DFT results

triclinic Ti₂NbO₅ (P-1, triclinic) | r²SCAN+U | conventional cell volume (96 atoms): 1052 Å³ | volume per atom: 10.96 Å³
monoclinic Cu₂Ti₃Nb₂O₁₂ (P2₁/c, monoclinic) | HSE06 | conventional cell volume: 920.4 Å³ | number of formula units Z: 4
hexagonal CoAl₆Ge₂ (P-62c, hexagonal) | GGA-PBEsol | conventional cell volume (Z = 2): 286.3 Å³ | volume per atom: 15.91 Å³
rhombohedral GeSiTe₃ (R-3, rhombohedral) | HSE06 | conventional cell volume (hexagonal axes): 1128 Å³ | number of formula units Z: 6
monoclinic Rb₂Ni₂O₃F₂ (C2/m, monoclinic) | PBE+U | conventional cell volume (Z = 4): 663.8 Å³
orthorhombic CsBa₂CrTe₅ (Amm2, orthorhombic) | r²SCAN+rVV10 | conventional cell volume: 1275 Å³ | number of atoms in the cell: 36
Sn2Ge4Se3Te3 (Cm) | GGA-PBEsol | conventional cell volume (Z = 2): 618.1 Å³ | volume per atom: 25.75 Å³
cubic Cs₂NiPdCl₆ (Fm-3m, cubic) | r²SCAN+U | conventional cell volume (40 atoms): 1002 Å³
monoclinic EuSb₃O₈ (C2, monoclinic) | r²SCAN | conventional cell volume: 305.0 Å³ | number of atoms in the cell: 24
rhombohedral Pb₄SnSSe₄ (R3m, rhombohedral) | HSE06 | conventional cell volume (hexagonal axes, 30 atoms): 851.1 Å³
orthorhombic InAlPBi (Pmc2₁, orthorhombic) | optB88-vdW | conventional cell volume (8 atoms): 232.4 Å³
Sc2PdIn (P4/mmm) | r²SCAN | conventional cell volume (4 atoms): 80.80 Å³
orthorhombic ordered Mg₀.₅Zn₀.₅LaIn (Cmcm, orthorhombic) | r²SCAN+SOC | conventional cell volume (24 atoms): 666.3 Å³
cubic Ge₂Si (Fm-3m, cubic) | GGA-PBE | conventional cell volume: 240.7 Å³ | number of atoms in the cell: 12 | volume per atom: 20.06 Å³
rhombohedral potassium hexafluorobismuthate (R-3, rhombohedral) | GGA-PBE | conventional cell volume (hexagonal axes, Z = 3): 603.4 Å³
BaZr(BO3)2 (R-3c) | r²SCAN | conventional cell volume (hexagonal axes): 789.0 Å³ | number of formula units Z: 6